Computed values

Within DFT (r2SCAN), PtAgAu4 (Cmc21) is found to have a ħω_p of 6.52 eV, an RMS Fermi velocity of 9.14 ×10⁵ m/s, a product of electrical resistivity ρ and carrier mean free path λ of 11.0 ×10⁻¹⁶ Ω m², an ω_p,min of 5.95 eV, a maximum plasma energy ħω_p of 7.39 eV and a figure of merit ρλ along the optimal transport axis of 7.80 ×10⁻¹⁶ Ω m².
CaGaTeO5 (C2/c) was studied in DFT (r2SCAN), where its ħω_p equals 1.46 eV, its RMS Fermi velocity equals 3.28 ×10⁵ m/s, its product of electrical resistivity ρ and carrier mean free path λ equals 80.8 ×10⁻¹⁶ Ω m², its ω_p,min equals 0.65 eV, its maximum plasma energy ħω_p equals 2.27 eV and its figure of merit ρλ along the optimal transport axis equals 36.1 ×10⁻¹⁶ Ω m².
Within DFT (r2SCAN), Mg14CuSn (P-6m2) is found to have a ħω_p of 5.18 eV, an RMS Fermi velocity of 7.58 ×10⁵ m/s, a product of electrical resistivity ρ and carrier mean free path λ of 14.7 ×10⁻¹⁶ Ω m², an ω_p,min of 5.04 eV, a maximum plasma energy ħω_p of 5.44 eV and a figure of merit ρλ along the optimal transport axis of 13.7 ×10⁻¹⁶ Ω m².
Within DFT (r2SCAN), MnNiRhPt (Pmmm) is found to have a ħω_p of 4.36 eV, an RMS Fermi velocity of 3.77 ×10⁵ m/s, a product of electrical resistivity ρ and carrier mean free path λ of 11.0 ×10⁻¹⁶ Ω m², an ω_p,min of 3.99 eV, a maximum plasma energy ħω_p of 4.72 eV and a figure of merit ρλ along the optimal transport axis of 10.1 ×10⁻¹⁶ Ω m².
Sr2ScTeO6 (R-3) was studied in DFT (r2SCAN), where its ħω_p equals 2.35 eV, its RMS Fermi velocity equals 3.07 ×10⁵ m/s, its product of electrical resistivity ρ and carrier mean free path λ equals 27.8 ×10⁻¹⁶ Ω m², its ω_p,min equals 2.31 eV, its maximum plasma energy ħω_p equals 2.37 eV and its figure of merit ρλ along the optimal transport axis equals 27.7 ×10⁻¹⁶ Ω m².
Sc2PtGa (P21/m) was studied in DFT (r2SCAN), where its ħω_p equals 3.16 eV, its RMS Fermi velocity equals 4.14 ×10⁵ m/s, its product of electrical resistivity ρ and carrier mean free path λ equals 21.8 ×10⁻¹⁶ Ω m², its ω_p,min equals 2.12 eV, its maximum plasma energy ħω_p equals 4.29 eV and its figure of merit ρλ along the optimal transport axis equals 12.6 ×10⁻¹⁶ Ω m².
Within DFT (r2SCAN), La2MoN3 (Immm) is found to have a ħω_p of 3.44 eV, an RMS Fermi velocity of 4.08 ×10⁵ m/s, a product of electrical resistivity ρ and carrier mean free path λ of 19.4 ×10⁻¹⁶ Ω m², an ω_p,min of 2.22 eV, a maximum plasma energy ħω_p of 4.28 eV and a figure of merit ρλ along the optimal transport axis of 14.2 ×10⁻¹⁶ Ω m².
HfAg2Zn3 (P6/mmm) was studied in DFT (r2SCAN), where its ħω_p equals 4.66 eV, its RMS Fermi velocity equals 6.77 ×10⁵ m/s, its product of electrical resistivity ρ and carrier mean free path λ equals 16.1 ×10⁻¹⁶ Ω m², its ω_p,min equals 3.99 eV, its maximum plasma energy ħω_p equals 5.78 eV and its figure of merit ρλ along the optimal transport axis equals 11.4 ×10⁻¹⁶ Ω m².
Within DFT (r2SCAN), Au3GeSb (C2/m) is found to have a ħω_p of 4.42 eV, an RMS Fermi velocity of 7.43 ×10⁵ m/s, a product of electrical resistivity ρ and carrier mean free path λ of 19.6 ×10⁻¹⁶ Ω m², an ω_p,min of 3.48 eV, a maximum plasma energy ħω_p of 5.29 eV and a figure of merit ρλ along the optimal transport axis of 14.1 ×10⁻¹⁶ Ω m².
LaYNiPt (Amm2) was studied in DFT (r2SCAN), where its ħω_p equals 4.30 eV, its RMS Fermi velocity equals 4.71 ×10⁵ m/s, its product of electrical resistivity ρ and carrier mean free path λ equals 13.2 ×10⁻¹⁶ Ω m², its ω_p,min equals 3.40 eV, its maximum plasma energy ħω_p equals 4.86 eV and its figure of merit ρλ along the optimal transport axis equals 11.0 ×10⁻¹⁶ Ω m².
Within DFT (r2SCAN), Sc2HfNb3N6 (C2/m) is found to have a ħω_p of 4.96 eV, an RMS Fermi velocity of 6.00 ×10⁵ m/s, a product of electrical resistivity ρ and carrier mean free path λ of 12.9 ×10⁻¹⁶ Ω m², an ω_p,min of 3.29 eV, a maximum plasma energy ħω_p of 6.17 eV and a figure of merit ρλ along the optimal transport axis of 9.06 ×10⁻¹⁶ Ω m².
Within r2SCAN+rVV10, Cs2PdAuBr6 (I4/mmm) is found to have a ħω_p of 3.30 eV, an RMS Fermi velocity of 9.03 ×10⁵ m/s, a product of electrical resistivity ρ and carrier mean free path λ of 42.1 ×10⁻¹⁶ Ω m², an ω_p,min of 1.55 eV, a maximum plasma energy ħω_p of 3.89 eV and a figure of merit ρλ along the optimal transport axis of 30.7 ×10⁻¹⁶ Ω m².
Sc3Zr4Ti (Pmm2) was studied in DFT (r2SCAN), where its ħω_p equals 2.85 eV, its RMS Fermi velocity equals 2.59 ×10⁵ m/s, its product of electrical resistivity ρ and carrier mean free path λ equals 16.7 ×10⁻¹⁶ Ω m², its ω_p,min equals 1.54 eV, its maximum plasma energy ħω_p equals 3.75 eV and its figure of merit ρλ along the optimal transport axis equals 10.4 ×10⁻¹⁶ Ω m².
Li8LuO6 (R-3) was studied in DFT (r2SCAN), where its ħω_p equals 1.33 eV, its RMS Fermi velocity equals 1.14 ×10⁵ m/s, its product of electrical resistivity ρ and carrier mean free path λ equals 34.6 ×10⁻¹⁶ Ω m², its ω_p,min equals 1.29 eV, its maximum plasma energy ħω_p equals 1.40 eV and its figure of merit ρλ along the optimal transport axis equals 33.5 ×10⁻¹⁶ Ω m².
Rb3ZnCl6 (Cmc21) was studied in r2SCAN+rVV10, where its ħω_p equals 2.00 eV, its RMS Fermi velocity equals 9.52 ×10⁵ m/s, its product of electrical resistivity ρ and carrier mean free path λ equals 116 ×10⁻¹⁶ Ω m², its ω_p,min equals 0.00 eV, its maximum plasma energy ħω_p equals 3.47 eV and its figure of merit ρλ along the optimal transport axis equals 38.7 ×10⁻¹⁶ Ω m².
Mg8NiRh2 (C2/m) was studied in DFT (r2SCAN), where its ħω_p equals 4.55 eV, its RMS Fermi velocity equals 6.24 ×10⁵ m/s, its product of electrical resistivity ρ and carrier mean free path λ equals 15.5 ×10⁻¹⁶ Ω m², its ω_p,min equals 4.13 eV, its maximum plasma energy ħω_p equals 4.77 eV and its figure of merit ρλ along the optimal transport axis equals 14.3 ×10⁻¹⁶ Ω m².